First-principles data

## Hf3ZrNi2 in Fmm2
r2SCAN results
reflectance at 450 nm: 53 %
reflectance at 550 nm: 60 %
reflectance at 633 nm: 62 %
reflectance at 650 nm: 62 %

## Sc4AuSiN in Cmcm
r2SCAN results
reflectance at 450 nm: 44 %
reflectance at 550 nm: 48 %
reflectance at 633 nm: 47 %
reflectance at 650 nm: 47 %

## Li2MgTl in Fm-3m
r2SCAN results
reflectance at 450 nm: 77 %
reflectance at 550 nm: 74 %
reflectance at 633 nm: 55 %
reflectance at 650 nm: 53 %

## VFe3Ni4 in I4/mmm
r2SCAN results
reflectance at 450 nm: 62 %
reflectance at 550 nm: 66 %
reflectance at 633 nm: 69 %
reflectance at 650 nm: 68 %

## Rh2GeP in Pmc2_1
r2SCAN results
reflectance at 450 nm: 48 %
reflectance at 550 nm: 50 %
reflectance at 633 nm: 47 %
reflectance at 650 nm: 47 %

## MgRuPtSn in Pmmm
r2SCAN results
reflectance at 450 nm: 45 %
reflectance at 550 nm: 51 %
reflectance at 633 nm: 53 %
reflectance at 650 nm: 52 %

## MgCu15Zn4 in P4/mmm
r2SCAN results
reflectance at 450 nm: 46 %
reflectance at 550 nm: 71 %
reflectance at 633 nm: 87 %
reflectance at 650 nm: 90 %

## LaMgCu10 in Pmmm
r2SCAN results
reflectance at 450 nm: 54 %
reflectance at 550 nm: 61 %
reflectance at 633 nm: 67 %
reflectance at 650 nm: 68 %

## Li5Cu4P6 in Immm
r2SCAN results
reflectance at 450 nm: 32 %
reflectance at 550 nm: 23 %
reflectance at 633 nm: 20 %
reflectance at 650 nm: 20 %

## RhZn3 in I4/mmm
r2SCAN results
reflectance at 450 nm: 39 %
reflectance at 550 nm: 50 %
reflectance at 633 nm: 54 %
reflectance at 650 nm: 55 %

## V2Ni3Ga in Cmmm
r2SCAN results
reflectance at 450 nm: 56 %
reflectance at 550 nm: 56 %
reflectance at 633 nm: 54 %
reflectance at 650 nm: 54 %

## Y6SiP2Se3 in C2/m
r2SCAN results
reflectance at 450 nm: 27 %
reflectance at 550 nm: 27 %
reflectance at 633 nm: 28 %
reflectance at 650 nm: 28 %

## La4Sn2O in I4/mmm
r2SCAN results
reflectance at 450 nm: 41 %
reflectance at 550 nm: 42 %
reflectance at 633 nm: 41 %
reflectance at 650 nm: 42 %

## W2Rh3Pt3 in Pm
r2SCAN results
reflectance at 450 nm: 64 %
reflectance at 550 nm: 60 %
reflectance at 633 nm: 60 %
reflectance at 650 nm: 60 %

## NiPt2Sn4 in C2/m
r2SCAN results
reflectance at 450 nm: 58 %
reflectance at 550 nm: 60 %
reflectance at 633 nm: 63 %
reflectance at 650 nm: 63 %

## Pd8AlP2 in C2/m
r2SCAN results
reflectance at 450 nm: 51 %
reflectance at 550 nm: 55 %
reflectance at 633 nm: 57 %
reflectance at 650 nm: 58 %

## L12 Ag3Au
r2SCAN results
reflectance at 450 nm: 74 %
reflectance at 550 nm: 88 %
reflectance at 633 nm: 95 %
reflectance at 650 nm: 95 %

## YSc2MgPt4 in R-3m
r2SCAN results
reflectance at 450 nm: 43 %
reflectance at 550 nm: 57 %
reflectance at 633 nm: 62 %
reflectance at 650 nm: 64 %

## TiCo2Pd in P4/mmm
r2SCAN results
reflectance at 450 nm: 67 %
reflectance at 550 nm: 65 %
reflectance at 633 nm: 61 %
reflectance at 650 nm: 61 %

## BaAgInGe2 in I-4m2
r2SCAN results
reflectance at 450 nm: 49 %
reflectance at 550 nm: 50 %
reflectance at 633 nm: 49 %
reflectance at 650 nm: 49 %

## Co3Ni in Pm-3m
r2SCAN results
reflectance at 450 nm: 58 %
reflectance at 550 nm: 57 %
reflectance at 633 nm: 64 %
reflectance at 650 nm: 66 %

## ScPtIn4 in Cmcm
r2SCAN results
reflectance at 450 nm: 64 %
reflectance at 550 nm: 64 %
reflectance at 633 nm: 63 %
reflectance at 650 nm: 63 %

## Y4PtAsTe2 in P2/m
r²SCAN+rVV10 results
reflectance at 450 nm: 35 %
reflectance at 550 nm: 30 %
reflectance at 633 nm: 24 %
reflectance at 650 nm: 23 %

## HfRh2Pt in P4/mmm
r2SCAN results
reflectance at 450 nm: 58 %
reflectance at 550 nm: 42 %
reflectance at 633 nm: 48 %
reflectance at 650 nm: 50 %